Simulation summary

VC in No. 194 by PBE → unit cell volume 42.33 Å³, number of atoms in the cell 4
BeCdSn₂SbAs₃ in No. 8 by SevenNet-0 (machine-learned potential) → unit cell volume 438.7 Å³, number of formula units Z 2
Ba₄S₃Se in No. 221 by PET-MAD-S 1.6+D3(BJ) (machine-learned potential) → unit cell volume 267.4 Å³, number of formula units Z 1, volume per atom 33.42 Å³
CsDyBeTe3 in Cmcm by r2SCAN+rVV10 → unit cell volume (24 atoms) 827.8 Å³